Computed values

Y2S3 (space group Pnma), at 300 K / r2SCAN / grain-interior phonon thermal conductivity parallel to a at 100 nm grain size 2.3 W m⁻¹ K⁻¹ / lattice thermal conductivity along the b axis within a single 100 nm grain 3.7 W m⁻¹ K⁻¹ / lattice thermal conductivity along the c axis within a single 100 nm grain 2.3 W m⁻¹ K⁻¹
CaPtIrO6 (space group P-31c), at 300 K / r2SCAN / grain-interior phonon thermal conductivity parallel to a at 100 nm grain size 11 W m⁻¹ K⁻¹ / lattice thermal conductivity along the b axis within a single 100 nm grain 11 W m⁻¹ K⁻¹ / lattice thermal conductivity along the c axis within a single 100 nm grain 2.9 W m⁻¹ K⁻¹